Simulation summary

RbKH2Cl4 in I422, #97 by GGA-PBEsol → static relative permittivity 7.9
P6/mmm TaB2(10-12) on F-43m CdTe(110) by r2SCAN+rVV10 → shortest interatomic distance across the interface 2.33 Å, interfacial dipole shift -0.02 eV
GdCBr in C2/m, #12 by r2SCAN+rVV10 → layer thickness between outermost atomic planes 6.72 Å, single-layer strain on separation from the parent crystal 0.0 %, bulk interlayer spacing 9.83 Å, minimum interlayer atom–atom distance 3.86 Å
Sr2HfTaO6(010) slab in P2_1/c, #14 by r2SCAN+rVV10 → E_surf 1.51 J/m²
AgCuCdSiS4 in I-4, #82 by r²SCAN → rms displacement of Si along one axis at 0 K 4.8 pm, rms displacement of Si along one axis at 300 K 9.0 pm, rms displacement of S along one axis at 0 K 5.2 pm, rms displacement of S along one axis at 300 K 10.7 pm, rms displacement of Cu along one axis at 0 K 5.6 pm, rms displacement of Cu along one axis at 300 K 13.9 pm
Zr6AgIn5 in Cmmm, #65 by r²SCAN → plasma energy 3.90 eV, root-mean-square Fermi velocity 4.21 ×10⁵ m/s, ρ_0 × λ 14.6 ×10⁻¹⁶ Ω m², minimum plasma frequency 2.59 eV, largest intraband plasma frequency 4.54 eV, best-axis ρλ 11.1 ×10⁻¹⁶ Ω m²
78SiO2–15.2Al2O3–3.7B2O3–3P2O5 glass (mol%) by r2SCAN+rVV10 (remark: a learned potential made the glass) → gravimetric density 2.308 g/cc, Young's modulus E 69.101 GPa, mean coordination of the cations 3.976, mean nearest-neighbour bond distance 1.640 Å, formation energy per atom -2.931 eV atom⁻¹
BAs(111)B covered by PtTe(0001) by r2SCAN+rVV10 → shortest interatomic distance across the interface 2.12 Å, interfacial dipole shift -0.0998 eV
CuAuSn in I4/mmm, #139 by GGA-PBEsol → DOS within ~0.2 eV of E_F 0.295 states/eV per atom
AlSb in P4_2/mnm, #136, 600 K by r2SCAN+rVV10 → phonon frequency below which 50% of the heat is carried 50 cm-1, phonon frequency below which 90% of the heat is carried 97 cm-1
Mg4CdS5 in I-4m2, #119, In dopant on a Cd site (In(Cd)), at the defect's most favorable μ limit by r2SCAN with HSE06 band edges (remark: further charges may be stable) → E_form at the VBM (q = +1) -2.13 eV, E_form at the VBM (q = -1) 4.53 eV
MgPt4P6 in C2/c by r²SCAN → mean Bader basin volume V_Bader of Mg 7.0 Å3, mean Bader basin volume V_Bader of Pt 21.7 Å3, mean Bader basin volume V_Bader of P 15.0 Å3